First-principles data

| crystal | space group | theory | result |
|---|---|---|---|
| Ba1 O3 Os1 | R-3m | DFT (PBE) | unit cell volume (hexagonal axes, 45 atoms) 643.5 Å³ |
| Al2 As2 In1 Sb1 | Immm | HISS+SOC | unit cell volume (12 atoms) 257.7 Å³; volume per atom 21.47 Å³ |
| Ca1 In1 Sn1 Sr1 | F-43m | r2SCAN meta-GGA | unit cell volume (Z = 4) 493.0 Å³ |
| Hf2 Lu2 N1 | P-3m1 | r2SCAN meta-GGA | unit cell volume (Z = 1) 101.1 Å³ |
| Cd3 Se2 Te2 Zn1 | C2 | rMS-RPBEl | unit cell volume 492.9 Å³; number of formula units Z 2 |
| Bi2 Rh1 | Pa-3 | r²SCAN+rVV10 | unit cell volume (Z = 4) 292.6 Å³; volume per atom 24.38 Å³ |
| PbCd2SeTe2 | Cm | r2SCAN meta-GGA | unit cell volume 436.5 Å³; number of formula units Z 2 |
| Nb5 W1 | Cmmm | optB88-vdW | unit cell volume 212.4 Å³; number of atoms in the cell 12 |